Computed values

Crystal & Symmetry & Method & Refractive index at 589 nm (along a) & Refractive index at 589 nm (along b) & Refractive index at 589 nm (along c) \\
\hline
Na3BaSr2As2P & No. 38 & r2SCAN+rVV10 shifted to the HSE06 gap & 3.30 & 3.43 & 3.39 \\